Simulation summary

Calculations on Pm-3n V3Sn(110) on F-43m AlAs(110) with r2SCAN+rVV10 (remark: this method failed a lab check: work of separation) yield a work of separation (WoS) of 3.44 J m⁻².
With r2SCAN + SOC, we obtain for holes in Ag3InGa2Se6 (I-4) (remark: The undoped crystal's own electrons and holes change the coefficient by 10 μV/K or more up to 10¹⁹ per cm³ at 900 K, and the second set's often at heavier doping and lower temperature too. Those values, of which some even have their sign reversed, hang on the gap, and on giving electrons and holes the same relaxation time. r2SCAN usually makes a gap too narrow. HSE06 gives these bands a gap of 1.21 eV) a maximum power factor divided by relaxation time at 300 K with a Seebeck coefficient magnitude of at least 100 μV/K of 5.5 ×10¹⁰ W/(m K² s).
With r2SCAN meta-GGA, we obtain for A15 AuZr3 a plasma frequency ωp of 3.7 eV, a square root of the mean-square Fermi velocity of 0.34 ×10⁶ m/s, a N_↑(EF) + N_↓(EF) of 0.96 per eV per atom, an Eliashberg coupling constant λ of 0.65, a transport electron-phonon coupling constant of 0.65 and a phonon energy at which the cumulative transport electron-phonon coupling reaches half its total of 14 meV.
Calculations on the neutral Sn vacancy (VSn) in antifluorite dimagnesium stannide (Fm-3m, No. 225) (tin chemical potential at its upper limit) with r2SCAN meta-GGA yield a change in total magnetic moment of 0.0 μ_B.